Computed values

Within r²SCAN, Pb2CuF6 (I4/mmm) is found to have a net moment per formula unit of 1.00 μB.
Within LDA, MnTaO2Se2 (Cmmm) is found to have a magnetic moment of 0.00 μB per formula unit.
Within r²SCAN, InNi2Sc2 (P4/mbm) is found to have a total magnetic moment per formula unit of 0.00 μB.
Within r²SCAN+U, FeYCaO4 (Cmc2_1) is found to have a magnetic moment of 0.00 μB per formula unit.